DFT results

crystal  space group  theory  result
ZrTaTi2Si4  Pmmm  PET-OMat-S (machine-learned potential)  unit cell volume 127.2 Å³; number of atoms in the cell 8
SbB4As5  R3m, No. 160  GGA-PBEsol  volume of the unit cell (hexagonal axes, 30 atoms) 482.9 Å³; volume per atom 16.10 Å³
GaBP2  P-4m2  PET-MAD-S 1.6 (machine-learned potential)  conventional cell volume 62.35 Å³; number of atoms in the cell 4; volume per atom 15.59 Å³
GeO2  Pna2_1, No. 33  HSE  cell volume V 194.1 Å³; number of atoms in the cell 12; volume per atom 16.17 Å³